When Y2AgNiO5 in P3 is calculated with r2SCAN+U, the unit cell volume is 965.5 Å³, the number of formula units Z is 8 and the volume per atom is 13.41 Å³. When Ga3BAs4 in P-43m is calculated with DFT (PBE), the cell volume (Z = 1) is 171.5 Å³.